Simulation summary

r2SCAN meta-GGA predicts that Li2ZnGeO4 [#7] (remark: signs depend on the cell's orientation) has an electrooptic constant r11 of -1.44 pm/V, an electrooptic constant r31 of 0.70 pm/V, an electrooptic constant r53 of 0.56 pm/V, an electrooptic constant r21 of 0.45 pm/V, an electrooptic constant r62 of 0.32 pm/V and an electrooptic constant r13 of -0.31 pm/V.
r2SCAN meta-GGA gives K3(B12H12)I [R-3m] an incompressibility of 16 GPa.
r2SCAN meta-GGA predicts that Lu4Zr3O12 [P1] (remark: signs depend on the cell's orientation) has a piezoelectric constant d21 of -1.4 pC/N, a piezoelectric constant d22 of 0.6 pC/N, a piezoelectric constant d23 of 2.2 pC/N, a piezoelectric constant d24 of -1.9 pC/N, a piezoelectric constant d25 of -2.1 pC/N and a piezoelectric constant d26 of -2.0 pC/N.
HSE06 hybrid DFT gives Hf5P4 [#87] (remark: doubtful: it includes the strain energy of another functional's geometry) an E_form of -1.07 eV per atom.
r2SCAN meta-GGA predicts that NbNiIrAl [I-4m2] has a number of electrons in occupied 3p states per Al atom of 2.4 and an occupied Al 3p band center relative to the Fermi level of -4.03 eV.
r2SCAN meta-GGA predicts that CaLaGa [#194] has an E_form of -0.52 eV per atom.
r2SCAN meta-GGA predicts that CaAlAsO [#186] (at 300 K) has a cutoff frequency for 50% of the phonon heat transport of 80 cm-1 and a cutoff frequency for 90% of the phonon heat transport of 162 cm-1.
r2SCAN+U predicts that CaMnO2Cl [#12] has a m_h* along b of 2.4 mₑ and a hole mass 3° off [101] of 17 mₑ.
PET-OMat-S (machine-learned potential) predicts that the (100) surface plane of Pb4SnS5 [#87] (9.3 Å film) (remark: doubtful: the cells may differ in a second way, such as a distortion that only some of them made, so their differences needn't come from the stated change) has a surface energy of 0.25 J/m^2.
r2SCAN meta-GGA gives Zr2WRe3 [#194] a V/N of 17.7 Å3/atom.
r2SCAN+rVV10 gives C13H10N2O4 [#2] an average electron effective mass of 4.70 mₑ.
r2SCAN meta-GGA predicts that Hf2ZrFe4Si4 [#71] has a Drude plasma energy ħΩ_p of 2.32 eV, a square root of the mean-square Fermi velocity of 2.61 ×10⁵ m/s, a figure of merit ρ_0λ of 25.8 ×10⁻¹⁶ Ω m², a lowest free-carrier plasma energy of 1.95 eV, a largest principal value of ω_p of 2.53 eV and a resistivity–mean free path product along the best axis of 22.2 ×10⁻¹⁶ Ω m².
r2SCAN meta-GGA predicts that Pd7InSe2 [#139] has an imaginary part of the interband dielectric function at 0.5 eV of 58, an imaginary part of the interband dielectric function at 0.75 eV of 47, an imaginary part of the interband dielectric function at 1 eV of 47, an imaginary part of the interband dielectric function at 1.25 eV of 38, an imaginary part of the interband dielectric function at 1.5 eV of 31 and an imaginary part of the interband dielectric function at 2 eV of 16.
r2SCAN meta-GGA predicts that the (10-11) surface plane of UIr3B2 [#191] has a surface energy of 1.96 J/m^2.
r2SCAN meta-GGA gives PdPt6Sn [#123] a N(E_F) with SOC of 0.85 per eV per atom.
r2SCAN meta-GGA predicts that Mn2NiIr9 [#123] has an absolute value of the nuclear quadrupole coupling constant of nickel of 3.61 MHz and a maximum nickel nuclear quadrupole resonance (NQR) frequency of 1.81 MHz.